Ca2Cu7Al12 [P-3] by r²SCAN -> ρλ along the worst axis 20.1 ×10⁻¹⁶ Ω m²
FeLa2N2 [No. 139] by r²SCAN (remark: metallic, and in good metals electrons carry most of the heat) -> bulk modulus divided by modulus of rigidity 1.81, vl 5.37 km/s, transverse sound velocity 3.03 km/s, mean sound speed 3.37 km/s, Debye temp. 386 K, minimum phonon thermal conductivity 0.94 W m⁻¹ K⁻¹